CHGNet 0.3.0 (machine-learned potential) run on Ca2InVO6 (P21/c, #14) finished: unit-cell volume (20 atoms) = 246.2 Å³, volume per atom = 12.31 Å³
PBE run on NaIn (Pm-3m) finished: unit cell volume (2 atoms) = 54.57 Å³
r2SCAN run on YRh4Ge6 (I-42m, #121) finished: cell volume (22 atoms) = 384.1 Å³
PBE+D4 run on hexagonal CdTe (P63mc, #186) finished: volume of the unit cell (Z = 2) = 138.5 Å³
r²SCAN+rVV10 run on ScV2Ga4 (I4/mmm, #139) finished: cell volume V = 212.2 Å³, number of atoms in the cell = 14
r2SCAN run on TaVC (P3m1, #156) finished: volume of the unit cell (3 atoms) = 37.20 Å³
HSE06 run on Mg2CdZnSe4 (R3m, #160) finished: unit-cell volume (hexagonal axes, 24 atoms) = 627.2 Å³
LDA run on BeCu3O4 (Cm, #8) (remark: doubtful) finished: unit cell volume (16 atoms) = 150.8 Å³
CHGNet 0.3.0 (machine-learned potential) run on BaCo2As2 (I4/mmm) finished: unit cell volume = 199.2 Å³, number of formula units Z = 2
r²SCAN+rVV10 run on perovskite EuMnO3 finished: unit-cell volume (20 atoms) = 222.6 Å³, volume per atom = 11.13 Å³
r²SCAN+U+rVV10 run on K2MnI4 (P21/m) finished: unit cell volume = 574.4 Å³, number of formula units Z = 2
PET-OMAD-S (machine-learned potential) run on Ba-I finished: cell volume (2 atoms) = 115.8 Å³, volume per atom = 57.90 Å³
r2SCAN run on TiBe (Pm-3m, #221) finished: volume of the unit cell (Z = 1) = 25.10 Å³, volume per atom = 12.55 Å³
PBEsol run on MgHfO3 (Cmcm, #63) finished: unit cell volume (Z = 4) = 220.0 Å³, volume per atom = 11.00 Å³
r2SCAN run on V11Mn8Al5 (P4/mmm) finished: unit cell volume (Z = 1) = 331.9 Å³
PBEsol run on Ag2Zn (I4/mmm, #139) finished: cell volume V = 94.08 Å³, number of atoms in the cell = 6, volume per atom = 15.68 Å³